{"compound": "Zr3FeAl3Sn2", "space_group": "No. 189", "method": "r²SCAN", "states at the Fermi level [per eV per atom]": 0.44}
{"compound": "La2AgAl7", "space_group": "No. 115", "method": "r²SCAN", "states at the Fermi level [per eV per atom]": 0.27}
{"compound": "Y2V4Fe3C3", "space_group": "C2/c", "method": "r²SCAN", "states at the Fermi level [per eV per atom]": 0.57}
{"compound": "Cs3Y2PaS6", "space_group": "C2/m", "method": "r2SCAN+rVV10", "states at the Fermi level [per eV per atom]": 0.45}
{"compound": "Mg4In3Al", "space_group": "No. 123", "method": "r²SCAN", "states at the Fermi level [per eV per atom]": 0.37}
{"compound": "Nb4Pd", "space_group": "No. 12", "method": "r²SCAN", "states at the Fermi level [per eV per atom]": 0.86}
{"compound": "BaMn3O6", "space_group": "C2/m", "method": "r2SCAN+U", "states at the Fermi level [per eV per atom]": 0.13}
{"compound": "CuAu-type CuInSe2", "method": "r2SCAN+rVV10", "states at the Fermi level [per eV per atom]": 0.003}
{"compound": "Ba5Al5Sb", "space_group": "No. 187", "method": "r²SCAN", "states at the Fermi level [per eV per atom]": 0.19}
{"compound": "TiVInC", "space_group": "No. 187", "method": "r²SCAN", "states at the Fermi level [per eV per atom]": 0.42}
{"compound": "Mn9Co4Ga11", "space_group": "No. 8", "method": "r²SCAN", "states at the Fermi level [per eV per atom]": 0.49}
{"compound": "RuRh2In4", "space_group": "No. 139", "method": "r²SCAN", "states at the Fermi level [per eV per atom]": 0.43}